When Nb2VS4Te2 in P3m1 is calculated with r2SCAN+D3(BJ), the volume of the unit cell is 195.9 Å³ and the number of formula units Z is 1.